{"formula": "Zn6CdSe7", "sg": "#160", "xc": "PET-OMat-S (machine-learned potential)", "elastic stiffness coefficient c44 [GPa]": 21.63, "polycrystalline Poisson's ratio ν (Hill average)": 0.300, "aggregate compressional wave velocity VP [km/s]": 4.108, "transverse elastic wave velocity in the polycrystal [km/s]": 2.197, "Debye temperature ΘD from the average sound velocity [K]": 251.6}
{"formula": "Ni3Pu", "sg": "#221", "xc": "r2SCAN", "remark": "doubtful", "elastic stiffness coefficient c44 [GPa]": 7.09, "maximum local spin moment [Bohr magnetons]": 4.210, "polycrystalline Poisson's ratio ν (Hill average)": 0.448, "aggregate compressional wave velocity VP [km/s]": 3.533, "transverse elastic wave velocity in the polycrystal [km/s]": 1.082, "Debye temperature ΘD from the average sound velocity [K]": 152.5}
{"formula": "PdTaTi2", "sg": "#123", "xc": "EAM (force field)", "elastic stiffness coefficient c44 [GPa]": 82.91, "polycrystalline Poisson's ratio ν (Hill average)": 0.377}
{"formula": "Cu3Co3C2", "sg": "#155", "xc": "PET-OMat-S (machine-learned potential)", "elastic stiffness coefficient c44 [GPa]": 70.86, "polycrystalline Poisson's ratio ν (Hill average)": 0.343, "aggregate compressional wave velocity VP [km/s]": 5.700, "transverse elastic wave velocity in the polycrystal [km/s]": 2.786, "Debye temperature ΘD from the average sound velocity [K]": 429.3}
{"formula": "ZnBeTe2", "sg": "#156", "xc": "PET-OMAD-S+D3(BJ) (machine-learned potential)", "elastic stiffness coefficient c44 [GPa]": 27.34, "polycrystalline Poisson's ratio ν (Hill average)": 0.271, "aggregate compressional wave velocity VP [km/s]": 4.181, "transverse elastic wave velocity in the polycrystal [km/s]": 2.343, "Debye temperature ΘD from the average sound velocity [K]": 268.8}
{"formula": "LaYBi", "sg": "I4/mmm", "xc": "SevenNet-0 (machine-learned potential)", "elastic stiffness coefficient c44 [GPa]": 16.51, "polycrystalline Poisson's ratio ν (Hill average)": 0.337, "aggregate compressional wave velocity VP [km/s]": 3.190, "transverse elastic wave velocity in the polycrystal [km/s]": 1.580, "Debye temperature ΘD from the average sound velocity [K]": 167.7}
{"formula": "GaInHf4C2", "sg": "#166", "case": "1 + 1 superlattice", "xc": "PET-MAD-S 1.6 (machine-learned potential)", "elastic stiffness coefficient c44 [GPa]": 73.35, "polycrystalline Poisson's ratio ν (Hill average)": 0.199, "aggregate compressional wave velocity VP [km/s]": 4.630, "transverse elastic wave velocity in the polycrystal [km/s]": 2.840, "Debye temperature ΘD from the average sound velocity [K]": 364.4}
{"formula": "Al2AgAu2Sr", "sg": "#164", "xc": "SevenNet-l3i5 (machine-learned potential)", "elastic stiffness coefficient c44 [GPa]": 17.49, "polycrystalline Poisson's ratio ν (Hill average)": 0.365, "aggregate compressional wave velocity VP [km/s]": 3.223, "transverse elastic wave velocity in the polycrystal [km/s]": 1.485, "Debye temperature ΘD from the average sound velocity [K]": 178.9}
{"formula": "LaSiBi2", "sg": "#123", "xc": "r2SCAN", "elastic stiffness coefficient c44 [GPa]": 25.75, "polycrystalline Poisson's ratio ν (Hill average)": 0.343, "aggregate compressional wave velocity VP [km/s]": 3.167, "transverse elastic wave velocity in the polycrystal [km/s]": 1.549, "Debye temperature ΘD from the average sound velocity [K]": 170.8}
{"formula": "AlZnAgTi", "sg": "#216", "xc": "PBEsol", "elastic stiffness coefficient c44 [GPa]": 64.40, "orientationally averaged unscreened plasma frequency [eV]": 3.452, "orientationally averaged ρλ figure of merit [10⁻¹⁶ Ω m²]": 16.21, "polycrystalline Poisson's ratio ν (Hill average)": 0.384}